{"formula": "interface of In0.5Al0.4375Ga0.0625As with In0.6875Ga0.3125As0.9375Sb0.0625, coherently strained to (001)-oriented InP", "xc": "HSE06 with spin–orbit coupling", "conduction band offset ΔEc (positive if lower in In0.5Al0.4375Ga0.0625As) [eV]": -0.547, "valence band offset ΔEv (positive if lower in In0.6875Ga0.3125As0.9375Sb0.0625) [eV]": -0.378, "calculated bandgap of In0.5Al0.4375Ga0.0625As [eV]": 1.303, "calculated bandgap of In0.6875Ga0.3125As0.9375Sb0.0625 [eV]": 0.377}
{"formula": "interface of ZnSe with GaAsP (43.75% P), coherently strained to (110)-oriented ZnSe", "xc": "HSE06 with spin–orbit coupling", "remark": "this method failed a lab check: barrier for electrons", "conduction band offset ΔEc (positive if lower in ZnSe) [eV]": 0.078}